First-principles data

According to DFT (r2SCAN), CrNiGe (P-62m) has a partial DOS of Cr 3d states at E_F per eV and Cr atom of 0.47, a partial DOS of Ni 3d states at E_F per eV and Ni atom of 0.31, a partial DOS of Ge 4s states at E_F per eV and Ge atom of 0.030 and a partial DOS of Ge 4p states at E_F per eV and Ge atom of 0.21.
According to HSE06+D3(BJ), titanium monofluoride (TiF) (R-3m) (under an applied pressure of 6 GPa) has a V/N of 12 A^3/atom.
According to DFT (r2SCAN), ordered Sr0.5Ca0.5ZrN2 (Imma) (remark: doubtful: the cell and its end members may not have kept one structure) has a mixing energy relative to CaZrN2 and SrZrN2 in the Imma structure of 65.73 meV/atom.
At the DFT (LDA) level, LaN2OTa (Fmmm) (initial structure: C2/m) shows a V/N of 13 A^3/atom.
According to DFT (r2SCAN), BGa2Ru2Y (P4/mmm) has a minimum ruthenium–boron bond distance d_min of 2.08 Å, a shortest Ga–Ga bond length of 2.47 Å and a minimum yttrium–boron bond distance d_min of 2.70 Å.
According to DFT (r2SCAN), the (10-10) surface plane of catangasite (Ca3Ga3TaSi2O14) (terminated by O over Ca, from the bulk band edges) has a valence band maximum below the vacuum level of 8.0 eV.
According to hybrid DFT (HSE06), a random alloy of Sr0.486Ba0.514O2 (I4/mmm) has a calculated energy gap including spin-orbit interaction of 4.42 eV and a calculated band-gap bowing of -0.76 eV.
According to r2SCAN+rVV10, Sb-121 Moessbauer spectrometry of Bi5Sb7 (Cm) has a ⟨δ⟩ relative to InSb of -2.22 mm/s.
According to HSE06+SOC, positive charge carriers (holes) in B2Li3O6Sc (P21/c) has an absolute Seebeck coefficient S(T = 600 K) at doping level N = 1e+18 cm⁻³ of 790 μV/K, an absolute Seebeck coefficient S(T = 600 K) at doping level N = 1e+19 cm⁻³ of 591 μV/K, an absolute Seebeck coefficient S(T = 600 K) at doping level N = 1e+20 cm⁻³ of 394 μV/K and an absolute Seebeck coefficient S(T = 600 K) at doping level N = 1e+21 cm⁻³ of 200 μV/K.
According to PET-OMat-S (machine-learned potential), Cu2Pd (C2/m) has a V/N of 13 A^3/atom.
According to AM05, Co2Sc2Ta (Cmmm) (remark: doubtful: it includes the strain energy of another functional's geometry) has a ΔH_f of -0.2 eV/atom.
According to DFT (r2SCAN), a (011)-oriented Hg2Rb surface (Imma) (terminated by Rb over Hg) has a workfunction of 2.2 eV.
At the DFT (r2SCAN) level, Hf4NbZn3 (P4/mmm) shows an interband ε_2 at 3 eV of 16 and an interband ε_2 at 5 eV of 10.
At the SevenNet-0 (machine-learned potential) level, Al2LaO6Ti (P4/mmm) shows a wavenumber of the lowest-lying optical phonon at the Brillouin zone centre (negative if imaginary) of -332.6 cm⁻¹.
At the r2SCAN+rVV10 level, Ag2In2Te3S (C2) shows a rigidity modulus of 14 GPa and a modulus of elasticity of 37 GPa.
According to DFT (r2SCAN), GdPd3 (Pm-3m) has a logarithmic derivative of the magnetic moment with respect to volume of 0.03 and a modulus of hydrostatic compression of 135 GPa.
At the M06-SX level, B1 scandium monosulfide (uniaxial ε_[001] = -2.25%, ε_⊥ = 0) shows a mean density of states in a window of roughly ±0.2 eV centred on E_F of 0.364 states/eV per atom, an average band velocity magnitude at E_F of 10.68 10⁵ m/s, an E_strain of 10.27 meV/atom and an applied uniaxial stress (σ > 0 for tension) of -7.248 GPa.
At the r2SCAN+rVV10 level, a (001)-oriented BK3P2 surface (C2/c) (terminated by K over P) shows an onset of empty surface states below the bulk CB edge of 0.38 eV and an average surface stress (f_xx + f_yy)/2 (positive in tension) of 0.2 N/m.
At the r2SCAN+rVV10 level, Ga2Sb4Sr3 (C2/c) (T/K = 600) shows a median mean free path of heat-carrying phonons of 11 nm, a thermal-conductivity-weighted median phonon group velocity of 1.8 km s⁻¹ and a thermal-conductivity-weighted median phonon lifetime of 5.8 ps.
According to DFT (r2SCAN), Sr2BiGaO6 (I4/m) has a V_zz at the Sr nucleus of -5.79 ×10²¹ V/m², an EFG asymmetry parameter η at the Sr site of 0.00, a magnitude of e²qQ/h at the Sr site of 42.7 MHz, a highest NQR transition frequency for Sr of 7.12 MHz, a V_zz at the Bi nucleus of 0.53 ×10²¹ V/m² and an EFG asymmetry parameter η at the Bi site of 0.00.
At the DFT (r2SCAN) level, GaKLa2O5 (I4/mcm) shows a minimum gallium–oxygen bond distance d_min of 1.85 Å, a minimum lanthanum–oxygen bond distance d_min of 2.36 Å and a minimum potassium–oxygen bond distance d_min of 2.82 Å.
At the DFT (r2SCAN) level, a (211)-oriented AlBaNaO6W surface (P4/nmm) shows a surface energy per unit area of 1.1 J/m^2.
According to DFT (r2SCAN), Al2Y3Zn (P4/mmm) has a minimum yttrium–zinc bond distance d_min of 3.07 Å and a minimum yttrium–aluminum bond distance d_min of 3.12 Å.
According to r2SCAN+D3(BJ), Hf3PtSe8 (P-3m1) (under biaxial strain of -4.5% in the (0001) plane) has a lattice strain perpendicular to the (0001) planes of 2.795 %.
According to hybrid DFT (HSE06), HgPbSTe (R3m) has a conduction-band effective mass of 0.13 mₑ.
At the hybrid DFT (HSE06) level, a (010)-oriented Ca3N6YZr2 surface (C2/m) (5.0 Å thick layer) shows a calculated energy band gap of 0.0 eV.
At the r2SCAN+rVV10 level, Ac2LaRb3Te6 (C2/m) shows a calculated lowest direct bandgap including spin-orbit interaction of 2.24 eV.
At the DFT (r2SCAN) level, GaOF (P41212) (at 600 K) shows a median v_g of heat-carrying phonons along the direction of lowest κ of 1.8 km s⁻¹ and a median heat-carrier lifetime in the least thermally conductive direction of 4.3 ps.
According to r2SCAN with HSE06 band edges, the point defect Mo(Ta) in tantala (Ta2O5) (Cm) (2a position with (x, y, z) = (0.48, 0, 0.45)) (remark: further charges may be stable) has a (0/1+) thermodynamic transition level above the valence band edge of 3.06 eV, a donor ionization energy (0/1+) of 1.58 eV, a (2−/0) thermodynamic transition level above the valence band edge of 3.53 eV, a (2−/0) thermodynamic transition level below the conduction band edge of 1.10 eV, a (3−/2−) thermodynamic transition level above the valence band edge of 4.06 eV and a (3−/2−) thermodynamic transition level below the conduction band edge of 0.58 eV.
At the Meep, on r2SCAN+rVV10 level, Au2GeSeTe2 (Imm2) shows a wire-grid PER at 365 nm of 23.7 dB and a WGP transmission T (λ = 365 nm) of 67 %.
According to DFT (PBEsol), MgHg2S3 (Cmc21) has a directional harmonic mean hole mass ⟨1/m_h*⟩⁻¹ of 0.301 mₑ.
According to DFT (r2SCAN), YHf5N6 (C2/m) has a number of electrons in occupied 4d states per Y atom of 1.8, a centre of gravity of the occupied Y 4d states with respect to the Fermi energy of -4.53 eV, a number of electrons in occupied 5d states per Hf atom of 2.3, a centre of gravity of the occupied Hf 5d states with respect to the Fermi energy of -4.65 eV, a number of electrons in occupied 2p states per N atom of 4.1 and a centre of gravity of the occupied N 2p states with respect to the Fermi energy of -5.58 eV.